Q: What does r2SCAN+rVV10 give for Li$_{5}$Sb$_{4}$ in I4/mmm, tetragonal?
A: The hyperbolic window width ΔE is 1.55 eV, the C* (CIE L*C*h) is 4, the lightness L* is 86, the CIELAB a* is -1, the b* (yellowness/blueness) is 4 and the minimum plasma energy over polarizations is 1.19 eV.

Q: What does PBEsol give for PdCu$_{4}$Al$_{2}$ in I4/mmm, tetragonal (wavelength: 800, thickness: 10)?
A: The minimum plasma energy over polarizations is 6.78 eV, the intermediate-to-maximum principal plasma frequency ratio is 1, the reflectance R at λ = 800 nm is 85 %, the −ε$_{1}$/ε$_{2}$ at 800 nm is 2.20, the lightness L* is 83 and the CIELAB a* is 2.

Task: estimate the r2SCAN+rVV10 result for LiScZr$_{2}$Se$_{6}$ in P$\bar{3}$1m, trigonal.
Answer: ΔE$_{f}$ -1.66 eV atom⁻¹

Q: What does RPBE give for 3C-SiC in F-43m (+4.5% biaxial strain in the (110) plane)?
A: The electron band mass is 0.31 m_0.
Experimentally, unstrained SiC (3C, F-43m) has an electron mass of 0.32 m_e (conductivity).

Task: estimate the a learned potential, on a structure that the potential relaxed and DFT didn't result for K$_{2}$Sn$_{2}$O$_{5}$ in Pnma, orthorhombic.
Answer: volume after relaxation with a machine-learning interatomic potential instead of DFT 14.80 Å³ per atom, ΔE$_{f}$ with both energy and relaxation from an ML potential instead of DFT -1.781 eV atom⁻¹ and machine-learned force field energy above the hull of competing phases (MLFF-optimised geometry, not optimised by DFT) 171 meV/atom

Task: estimate the PBEsol result for HfMoCN in P3m1, trigonal.
Answer: θ$_{D}$^el 588.6 K

Task: estimate the PBE result for SrCa$_{2}$NSb in P4/mmm, tetragonal.
Answer: θ$_{D}$^el 372.2 K

Q: What does r2SCAN give for La3B2N3 in P2/m?
A: The net spin moment is 0.00 Bohr magnetons per atom.

Task: estimate the PBEsol, harmonic result for Li$_{2}$Ag$_{5}$In in I4/mmm, tetragonal.
Answer: softest optical mode frequency at q = 0 in GGA-PBEsol (negative if unstable) 50 cm-1, highest zone-centre vibrational frequency in PBEsol neglecting LO–TO splitting 364 cm-1, lowest phonon frequency at cell-doubling q-points (PBEsol, negative if imaginary) 50 cm-1, PBEsol frequency of the most unstable phonon mode (negative, or 0 if no mode is unstable) 0 cm-1, PBEsol highest phonon frequency ω$_{max}$ 369 cm-1 and centroid of the PBEsol phonon density of states 157 cm-1

Task: estimate the PBEsol result for antifluorite Na2Se in Fm-3m (-1.5% uniaxial strain along [001]) (remark: without LO-TO splitting).
Answer: highest-frequency Γ mode without LO–TO splitting 183 cm-1

Task: estimate the r2SCAN result for Mg$_{2}$IrH$_{3}$ in Cmmm, orthorhombic.
Answer: volume 11.1 Å³ per atom

Q: What does PBEsol give for SnGeP2 in I-42d?
A: The ΔE$_{f}$ is 0.13 eV atom⁻¹.

Q: What does PBEsol give for Ru$_{2}$GeHf in P4/mmm, tetragonal?
A: The K$_{0}$ is 225 GPa.

Task: estimate the r2SCAN result for NaScS$_{2}$(10$\bar{1}$4) surface in R$\bar{3}$m, rhombohedral.
Answer: surface semilocal ionization energy 5.41 eV and E$_{vac}$ − E$_{CBM}$ (semilocal DFT) 3.35 eV

Task: estimate the anisotropic Eliashberg theory in PBEsol result for CaCuSi in P-6m2.
Answer: anisotropic Eliashberg T$_{c}$ 3.4 K

Task: estimate the r2SCAN result for Li$_{2}$AuO$_{2}$ in I4/mmm, tetragonal.
Answer: theoretical density 7.86 g cm⁻³, energy relative to the most stable decomposition products 126 meV/atom, cohesive energy per atom 3.73 eV atom⁻¹ and DOS(E$_{F}$) 0.35 per eV per atom